First-principles data

- HfZr$_2$N (Cmc2$_1$, #36), chlorine at an interstitial site ($\mathrm{Cl_{i}}$): r²SCAN single-atom chlorine binding energy in the host 1.47 eV, change in cell volume induced by one extra chlorine atom 13.5 Å^3, M$_{tot}$(host cell + one Cl atom) − M$_{tot}$(host cell) 0.00 Bohr magnetons